Q: What does DFT (PBE) give for orthorhombic YNi4GeSi (space group Pnma)?
A: The total spin moment is 0.00 μB/formula unit.

Q: What does DFT (r2SCAN) give for Sr3H2(BH4)2F2 (space group P-1)?
A: The magnetic moment is 0.00 μB/formula unit.

Task: estimate the DFT (r2SCAN) result for monoclinic Al2SnTe4 (space group C2).
Answer: magnetic moment 0.00 μB/formula unit

Q: What does DFT (PBE) give for monoclinic RbHf2AsS3 (space group Pm)?
A: The net magnetic moment is 0.00 μB per formula unit.

Q: What does DFT (r2SCAN) give for orthorhombic GdTeI (space group Pmmn)?
A: The total magnetic moment per formula unit is 0.00 μB.

Task: estimate the optB86b-vdW result for ThSbTe (space group P4/nmm).
Answer: net magnetic moment per f.u. 0.00 μ_B

Task: estimate the r2SCAN+rVV10 result for tetragonal BaZnI4 (space group I41/a).
Answer: total magnetic moment 0.00 μB per formula unit

Q: What does r2SCAN+rVV10 give for NiAgZnBi2 (space group P1)?
A: The magnetic moment is 0.00 μB/formula unit.